Simulation summary

Within r²SCAN+rVV10, orthorhombic Bi2Sr2Zn [Ibam] is found to have a R at λ = 450 nm of 46 %, a R at λ = 550 nm of 43 %, a R at λ = 633 nm of 44 % and a R at λ = 650 nm of 43 %.
Ca2Cr3O8 [P-1] (at 600 K) was studied in r²SCAN+U, where its frequency at 50% cumulative lattice thermal conductivity for 100 nm grains equals 97 cm-1 and its frequency at 90% cumulative lattice thermal conductivity for 100 nm grains equals 256 cm-1.
The (100) surface of SrRhZn [P4/nmm] (11.2 Å film) was studied in HSE03, where its calculated E_g equals 0.00 eV.
Within r²SCAN with spin–orbit coupling, electrons in AgMg2InTe4 [I-42m] is found to have a largest ratio of power factor to scattering time at 300 K of 4.2 ×10¹⁰ W/(m K² s), a largest ratio of power factor to scattering time at 600 K of 14 ×10¹⁰ W/(m K² s) and a largest ratio of power factor to scattering time at 900 K of 24 ×10¹⁰ W/(m K² s).